Computed values

r2SCAN+rVV10 run on CdxPd1−xSe (x = 0.938) (P6_3mc, no. 186), random mixed crystal finished: ΔHf = -0.66 eV per atom
SCAN+rVV10 run on Cd2MgSSe2 (P-3m1, no. 164) finished: ΔHf = -0.90 eV per atom
BEEF-vdW run on KV2O4(IO3)3 (Ima2) finished: ΔHf = -1.18 eV per atom
HSE06 run on Cu4CdZnSn2S8 (P-42m) finished: ΔHf = -0.56 eV per atom
r2SCAN run on Fe12P5 (R32, no. 155) finished: ΔHf = -0.26 eV per atom
r2SCAN+rVV10 run on MoO5Se (P-1, no. 2) finished: ΔHf = -1.49 eV per atom
r2SCAN run on CsRbCa2H6 (Fm-3m) finished: ΔHf = -0.50 eV per atom
r2SCAN+rVV10 run on Np2Rb3Se6Zr (C2/m, no. 12) finished: ΔHf = -1.70 eV per atom
MACE-MPA-0 (machine-learned potential) run on ordered Mg0.5Hg0.5MnTe2 (R3m, no. 160) (remark: not the ground state) finished: ΔHf = -0.34 eV per atom
AM05 run on GaNb6Sn (Pm-3, no. 200) (remark: doubtful: it includes the strain energy of another functional's geometry) finished: ΔHf = -0.19 eV per atom
r2SCAN+U run on CrO4Rh (I4_1md, no. 109) finished: ΔHf = -1.57 eV per atom
LDA run on O6Si2Ti (P-31m, no. 162) finished: ΔHf = -3.20 eV per atom
HSE06+D3 run on BrCd4HOS3 (P2_1/m, no. 11) finished: ΔHf = -0.85 eV per atom
MACE-MPA-0 (machine-learned potential) run on PdAu2InBi (P3m1) finished: ΔHf = -0.05 eV per atom
r2SCAN+U run on CrF6Rb2 (Fm-3m, no. 225) finished: ΔHf = -2.98 eV per atom
r2SCAN+rVV10 run on GaLa2MgSe5 (Cmc2_1, no. 36) finished: ΔHf = -1.70 eV per atom
r2SCAN run on Al3La2 (Cmce, no. 64) finished: ΔHf = -0.47 eV per atom
r2SCAN run on NbRu3Ta4 (P4/mmm, no. 123) finished: ΔHf = -0.37 eV per atom
r2SCAN run on AcGa2Pd2Sc (P-3m1, no. 164) finished: ΔHf = -0.88 eV per atom
OFR2 run on BaLiO6RuSr (F-43m, no. 216) finished: ΔHf = -2.02 eV per atom
PBE0 run on scandium chloride (R-3, no. 148) finished: ΔHf = -2.34 eV per atom; vs observed: formation enthalpy -925.1 kJ/mol, or -2.397 eV/atom (298 K)
r2SCAN run on La4Pt3Zn (Pmm2, no. 25) finished: ΔHf = -1.03 eV per atom
r2SCAN+rVV10 run on Ce2Cs2Se6V (C2/m, no. 12) finished: ΔHf = -1.64 eV per atom
WC run on HfPtSi (P-62m) (remark: doubtful: it includes the strain energy of another functional's geometry) finished: ΔHf = -1.09 eV per atom